Computed values

crystal; symmetry; theory; result
yttrium sesquicarbide (100) [I-43d]/potassium nickel trifluoride (100) [Pm-3m]; -; r2SCAN+rVV10; "shortest distance across the interface 2.25 angstrom; interface dipole (ID) -0.79 eV"
LaCuSn; P6_3/mmc; DFT (r2SCAN); "T_c using a Morel–Anderson pseudopotential μ* of 0.10 0.00 K; T_c using a Morel–Anderson pseudopotential μ* of 0.16 0.00 K"